Calculated properties

Nb8W in I4/mmm
functional: r2SCAN
modulus of rigidity (G): 26.3 GPa
Young's modulus: 75.4 GPa
Poisson's coefficient ν: 0.43
density: 9.63 g/cm^3
incompressibility K: 185 GPa
universal anisotropy index (5G_V/G_R + K_V/K_R − 6): 3.5

LiSr2Ge3 (lithium strontium germanide) in Fmmm
functional: r2SCAN
modulus of rigidity (G): 35.0 GPa
Young's modulus: 83.0 GPa
Poisson's coefficient ν: 0.19
density: 4.43 g/cm^3
incompressibility K: 43.0 GPa
universal anisotropy index (5G_V/G_R + K_V/K_R − 6): 0.21

intermetallic ZrAu2Zn in Fm-3m
functional: r2SCAN
modulus of rigidity (G): 21.4 GPa
Young's modulus: 61.3 GPa
Poisson's coefficient ν: 0.43
density: 12.9 g/cm^3
incompressibility K: 146 GPa
universal anisotropy index (5G_V/G_R + K_V/K_R − 6): 3.8

Zr2AuGe2 in P4/mbm
functional: r2SCAN
modulus of rigidity (G): 60.5 GPa
Young's modulus: 158 GPa
Poisson's coefficient ν: 0.31
density: 9.47 g/cm^3
incompressibility K: 137 GPa
universal anisotropy index (5G_V/G_R + K_V/K_R − 6): 1.4

Pb2(HF2)(PF6)F2 in P-1
functional: r²SCAN+rVV10
modulus of rigidity (G): 19.4 GPa
Young's modulus: 50.6 GPa
Poisson's coefficient ν: 0.31
density: 5.91 g/cm^3
incompressibility K: 42.8 GPa
universal anisotropy index (5G_V/G_R + K_V/K_R − 6): 1.9

BaCuRuO5 in P-1
functional: r2SCAN
modulus of rigidity (G): 39.9 GPa
Young's modulus: 102 GPa
Poisson's coefficient ν: 0.28
density: 6.12 g/cm^3
incompressibility K: 64.9 GPa
universal anisotropy index (5G_V/G_R + K_V/K_R − 6): 4.7

NbTe5 (niobium telluride) in Cmcm
functional: r²SCAN+rVV10
modulus of rigidity (G): 10 GPa
Young's modulus: 26 GPa

Y3Ga5O12 (yttrium gallium oxide) in Ia-3d
functional: r2SCAN
modulus of rigidity (G): 90 GPa
Young's modulus: 231 GPa
experiment: shear modulus 92 GPa (garnet, single crystal, average from measured elastic constants, Brillouin scattering), Young's modulus 235 GPa (garnet, single crystal, average from measured elastic constants, Brillouin scattering)

intermetallic La2MnFe2 in C2/m
functional: r2SCAN
modulus of rigidity (G): 21.9 GPa
Young's modulus: 57.2 GPa
Poisson's coefficient ν: 0.31
density: 6.59 g/cm^3
incompressibility K: 48.9 GPa
universal anisotropy index (5G_V/G_R + K_V/K_R − 6): 0.72

VAl28 in I-43m
functional: r2SCAN
modulus of rigidity (G): 21.6 GPa
Young's modulus: 59.8 GPa
Poisson's coefficient ν: 0.38
density: 2.84 g/cm^3
incompressibility K: 86.5 GPa
universal anisotropy index (5G_V/G_R + K_V/K_R − 6): 1.5

Ba2TiMoO6 in Fm-3m
functional: r2SCAN
modulus of rigidity (G): 101 GPa
Young's modulus: 256 GPa

intermetallic Ca2NiIrSn4 in Amm2
functional: r2SCAN
modulus of rigidity (G): 38.4 GPa
Young's modulus: 97.9 GPa
Poisson's coefficient ν: 0.27
density: 7.63 g/cm^3
incompressibility K: 69.7 GPa
universal anisotropy index (5G_V/G_R + K_V/K_R − 6): 0.79

RbSF5 in Pnma
functional: r2SCAN
modulus of rigidity (G): 6.5 GPa
Young's modulus: 17.1 GPa
Poisson's coefficient ν: 0.32
density: 3.07 g/cm^3
incompressibility K: 15.1 GPa
universal anisotropy index (5G_V/G_R + K_V/K_R − 6): 1.5

LaAu6Al in P4/mmm
functional: r2SCAN
modulus of rigidity (G): 16.1 GPa
Young's modulus: 46.2 GPa
Poisson's coefficient ν: 0.43
density: 13.5 g/cm^3
incompressibility K: 110 GPa
universal anisotropy index (5G_V/G_R + K_V/K_R − 6): 3.8

Sc3AlGe2 (scandium aluminum germanide) in Immm
functional: r2SCAN
modulus of rigidity (G): 65.2 GPa
Young's modulus: 159 GPa
Poisson's coefficient ν: 0.22
density: 4.42 g/cm^3
incompressibility K: 93.0 GPa
universal anisotropy index (5G_V/G_R + K_V/K_R − 6): 0.52

BaSrPdGa in R3m
functional: r²SCAN+rVV10
modulus of rigidity (G): 4.0 GPa
Young's modulus: 11.1 GPa
Poisson's coefficient ν: 0.41
density: 4.68 g/cm^3
incompressibility K: 17.3 GPa
universal anisotropy index (5G_V/G_R + K_V/K_R − 6): 4.6

Tl3Ga9O2S13 in P-6
functional: r2SCAN
modulus of rigidity (G): 18 GPa
Young's modulus: 46 GPa

intermetallic Mn2NbGa in Fm-3m
functional: r2SCAN
modulus of rigidity (G): 56.7 GPa
Young's modulus: 146 GPa
Poisson's coefficient ν: 0.29
density: 7.55 g/cm^3
incompressibility K: 114 GPa
universal anisotropy index (5G_V/G_R + K_V/K_R − 6): 2.3

SrMg7Ni16O32 (strontium magnesium nickel oxide) in I-42m
functional: r²SCAN+U
modulus of rigidity (G): 52 GPa
Young's modulus: 141 GPa

intermetallic VPd2Au in P4/mmm
functional: r2SCAN
modulus of rigidity (G): 53.4 GPa
Young's modulus: 144 GPa
Poisson's coefficient ν: 0.35
density: 12.5 g/cm^3
incompressibility K: 164 GPa
universal anisotropy index (5G_V/G_R + K_V/K_R − 6): 0.83

Ca3(AsO4)2 in R-3m
functional: r2SCAN
modulus of rigidity (G): 19.8 GPa
Young's modulus: 56.0 GPa
Poisson's coefficient ν: 0.41
density: 4.05 g/cm^3
incompressibility K: 104 GPa
universal anisotropy index (5G_V/G_R + K_V/K_R − 6): 37
experiment: Ca3(AsO4)2 (amorphous): density 3.62 g/cm³ (298 K)

CuCr4S8 in F-43m
functional: r2SCAN
modulus of rigidity (G): 36.4 GPa
Young's modulus: 93.1 GPa
Poisson's coefficient ν: 0.28
density: 3.84 g/cm^3
incompressibility K: 70.1 GPa
universal anisotropy index (5G_V/G_R + K_V/K_R − 6): 0.06

W6MoSe6S8 in R3
functional: r²SCAN+rVV10
modulus of rigidity (G): 38 GPa
Young's modulus: 92 GPa

C7H5F2NO in P2_1
functional: r²SCAN+rVV10
modulus of rigidity (G): 7.3 GPa
Young's modulus: 18.7 GPa
Poisson's coefficient ν: 0.28
density: 1.70 g/cm^3
incompressibility K: 13.4 GPa
universal anisotropy index (5G_V/G_R + K_V/K_R − 6): 0.90

TbCrSe3 in Pnma
functional: r²SCAN+rVV10
modulus of rigidity (G): 49 GPa
Young's modulus: 123 GPa

intermetallic Zr3NiIr2Ga3 in P-62m
functional: r2SCAN
modulus of rigidity (G): 69.0 GPa
Young's modulus: 182 GPa
Poisson's coefficient ν: 0.32
density: 10.3 g/cm^3
incompressibility K: 167 GPa
universal anisotropy index (5G_V/G_R + K_V/K_R − 6): 1.8

SrBiO2I in Cmcm
functional: r2SCAN
modulus of rigidity (G): 23.0 GPa
Young's modulus: 58.2 GPa
Poisson's coefficient ν: 0.27
density: 6.49 g/cm^3
incompressibility K: 37.3 GPa
universal anisotropy index (5G_V/G_R + K_V/K_R − 6): 1.2

HgZn4Se5 in P21
functional: r²SCAN+rVV10
modulus of rigidity (G): 25 GPa
Young's modulus: 67 GPa

Cs2NaGdCl6 (cesium sodium gadolinium chloride) in Fm-3m
functional: r2SCAN
modulus of rigidity (G): 12 GPa
Young's modulus: 31 GPa

HfZr2N4 (hafnium zirconium nitride) in Pnma
functional: r2SCAN
modulus of rigidity (G): 101 GPa
Young's modulus: 262 GPa

FeNiB2 (iron nickel boride) in Pmc2_1
functional: r2SCAN
modulus of rigidity (G): 151 GPa
Young's modulus: 378 GPa

MgZnSe2 in Pna21
functional: r²SCAN+rVV10
modulus of rigidity (G): 21.3 GPa
Young's modulus: 56.9 GPa
Poisson's coefficient ν: 0.34
density: 4.24 g/cm^3
incompressibility K: 58.4 GPa
universal anisotropy index (5G_V/G_R + K_V/K_R − 6): 0.16